formula, symmetry, case, functional, remark, result
AlAs, -, "interstitial Si (Si_i) diffusion, net charge 0", hybrid DFT (HSE06), "At the highest saddle the closed shell isn't the lowest electronic state; If the spin changes on the way, to 2 unpaired electrons, the barrier in r2SCAN could be as low as 0.52 eV", energy barrier for migration in three dimensions 0.68 eV
AlLaO3, -, "interstitial H (H_i) diffusion, rhombohedral, singly negative", DFT (r2SCAN), this method missed its lab check, barrier height for (0 0 1) in-plane migration 1.12 eV
HfSiO4, -, "Cl migration by the interstitial mechanism, zircon-type, charge -1", RPA+ on HSE06's orbitals, "In r2SCAN a form with the displaced host atom further from the guest, or the host further rearranged, lies up to 0.6 eV below the lowest compact form; this method missed its lab check", Em along [0 0 1] 0.07 eV
Se2W, -, "interstitial Si (Si_i) diffusion, bulk 2H, doubly positive", RPA+ on HSE06's orbitals, The program warned of gap_may_close; this method missed its lab check, barrier height for (0 0 1) in-plane migration 1.14 eV
C2SiTi3 MAX phase, -, "interstitial Ti (Ti_i) diffusion, path: the easiest", r²SCAN on a learned potential's paths, -, migration energy barrier 1.56 eV
BeO, #186, "interstitial Hf (Hf_i) diffusion, wurtzite, net charge +4", hybrid DFT (HSE06), -, migration energy for two-dimensional diffusion in the (0 0 1) plane 2.02 eV
CaF2, #225, "interstitial Co (Co_i) diffusion, fluorite-type, doubly positive, unpaired electrons: 3", DFT (r2SCAN), "By the program's test, r2SCAN's top is a crossing of two electronic states, and not a smooth saddle", 3D migration energy barrier Em 2.58 eV
InGaAs2, -, "Fe migration by the interstitial mechanism, ordered zinc-blende, charge +1, unpaired electrons: 3", RPA+ on HSE06's orbitals, "The search reached its limit of time before it had tried every likely hop, so a lower path is likelier than usual; The program warned of gap_may_close", barrier height for (0 0 1) in-plane migration 0.36 eV